Crystal, Space group, Method, Result
TiCu4Al3, P4/mmm, HSEsol, volume of the unit cell 104.8 Å³; number of formula units Z 1
spinel Tm2CdS4, -, r²SCAN, volume of the unit cell (Z = 8) 1371 Å³
CuZnAs, #186, WC, volume of the unit cell (6 atoms) 105.4 Å³
Ga4Si2TeSe, #82, PET-OMAD-S (machine-learned potential), volume of the unit cell 385.9 Å³; number of formula units Z 2
NiAl2O4, #166, r2SCAN+U+rVV10, volume of the unit cell (hexagonal axes) 223.9 Å³; number of formula units Z 3
Nb3VC2, #156, GGA-PBE, volume of the unit cell 80.44 Å³; number of formula units Z 1
antiperovskite Mn3ZnN, Pm-3m, r²SCAN, volume of the unit cell 61.92 Å³; number of atoms in the cell 5
Zr2TiMg3, #123, GGA-PBEsol, volume of the unit cell (6 atoms) 121.6 Å³
B7NP6, #119, r²SCAN, volume of the unit cell (28 atoms) 302.1 Å³
half-Heusler ZrCoSb, F-43m, GGA-PBE, volume of the unit cell 226.7 Å³; number of formula units Z 4; volume per atom 18.89 Å³
ZrPdAuSi2, #119, GGA-PBE, volume of the unit cell 166.9 Å³; number of formula units Z 2
Sc4AlP5, #87, r²SCAN, volume of the unit cell (20 atoms) 367.4 Å³
BaSrAl2As2, #6, MACE-MPA-0 (machine-learned potential), volume of the unit cell 166.1 Å³; number of formula units Z 1
Rb3BO3, #63, r²SCAN, volume of the unit cell 629.2 Å³; number of atoms in the cell 28; volume per atom 22.47 Å³
ZnGaNO, #26, vdW-DF-cx, volume of the unit cell 95.01 Å³; number of atoms in the cell 8; volume per atom 11.88 Å³
BaCaAgF7, P21/c, r²SCAN, volume of the unit cell (40 atoms) 598.0 Å³; volume per atom 14.95 Å³